Simulation summary

Al₅Ca₂Cu₅ (space group Pmmm) / DFT-r2SCAN / energy above hull 6 meV/atom / cohesive energy 3.80 eV/atom / states at Fermi level 0.36 per eV per atom / unenhanced Sommerfeld coefficient 10.1 mJ/(mol K²) / density 4.48 g/cm³
PdAgCuO4 (space group Imma), +0.5% biaxial strain in the (001) plane / PBEsol+DMFT / electronic heat capacity coefficient γ 19.838 mJ/(mol K²)
AlNi (space group P6/mmm) / PBEsol+DMFT / electronic heat capacity coefficient γ 1.980 mJ/(mol K²)
Fe5Co2 (space group R-3m) / r2SCAN, quasi-harmonic to first order, at constant pressure, with the electrons' part, if any / heat capacity at constant pressure at 300 K by r2SCAN 160.3 J/(mol K)
Mg₃PtSn (space group C2/m) / DFT-r2SCAN / energy above hull 81 meV/atom / cohesive energy 3.28 eV/atom / states at Fermi level 0.32 per eV per atom / unenhanced Sommerfeld coefficient 3.75 mJ/(mol K²) / density 6.18 g/cm³ / formation energy with spin-orbit coupling -0.450 eV/atom
AsGa₈Sb₇ (space group F-43m) / a learned potential, harmonic, on a structure that the potential relaxed and DFT didn't / ratio of the lowest phonon gap's upper edge to its lower (1 if there is no gap) by a learned potential 1.07 / zero-point energy by a learned potential 28.3 meV per atom / vibrational entropy at 298 K by a learned potential 592 J/(mol K)
NPtSr (space group P4₂/mmc) / DFT-r2SCAN / energy above hull 0.0 meV/atom / cohesive energy 4.91 eV/atom / states at Fermi level 0.29 per eV per atom / unenhanced Sommerfeld coefficient 2.04 mJ/(mol K²) / density 8.74 g/cm³ / formation energy with spin-orbit coupling -0.808 eV/atom
Pd₃Sb₂ (space group Ibam) / PBEsol+DMFT / electronic heat capacity coefficient γ 4.640 mJ/(mol K²)
MnCoIrSn (space group F-43m) / DFT-r2SCAN / energy above hull 6 meV/atom / cohesive energy 4.87 eV/atom / states at Fermi level 0.29 per eV per atom / unenhanced Sommerfeld coefficient 2.76 mJ/(mol K²) / density 12.05 g/cm³ / formation energy with spin-orbit coupling -0.269 eV/atom
CN₄Ti₅ (space group I4/m) / r2SCAN, harmonic / ratio of the lowest phonon gap's upper edge to its lower (1 if there is no gap) by r2SCAN 1.48 / zero-point energy by r2SCAN 75.5 meV per atom / vibrational entropy at 298 K by r2SCAN 145 J/(mol K)
Mn2RuPt9 (space group P4/mmm) / DFT-r2SCAN / energy above hull 24 meV/atom / cohesive energy 5.66 eV/atom / states at Fermi level 0.67 per eV per atom / unenhanced Sommerfeld coefficient 19.0 mJ/(mol K²) / density 18.05 g/cm³ / formation energy with spin-orbit coupling -0.315 eV/atom
Ga₂Rh₄Sr₃ (space group C2/m) / DFT-r2SCAN / energy above hull 32 meV/atom / cohesive energy 4.18 eV/atom / states at Fermi level 0.50 per eV per atom / unenhanced Sommerfeld coefficient 10.62 mJ/(mol K²) / density 6.77 g/cm³